DFT results

| compound | space group | functional | C_abs/V of a small sphere in water (400–700 nm) [μm²/μm³] | C_abs/V of a small sphere in water (700–1350 nm) [μm²/μm³] |
|---|---|---|---|---|
| Nd3 Tl1 | Pm3̄m, cubic | r2SCAN | 20 | 3.9 |
| Rh2PdZn3 | Cmmm | r2SCAN | 19 | 7.0 |
| B6 Ni1 Sc2 | Pbam, orthorhombic | r2SCAN | 15 | 7.5 |
| Au7 Bi2 Ga2 Mg1 | C2/m, monoclinic | r2SCAN | 14 | 2.0 |
| B2 Rh2 Sr1 | Fddd, orthorhombic | r2SCAN | 15 | 6.1 |
| In1 Pt1 Ru1 Zr1 | F4̄3m, cubic | r2SCAN | 10 | 5.4 |
| BaMg2Ir2 | I4/mmm | r2SCAN | 12 | 3.3 |
| TaGaAl | Cmcm | r2SCAN | 12 | 5.7 |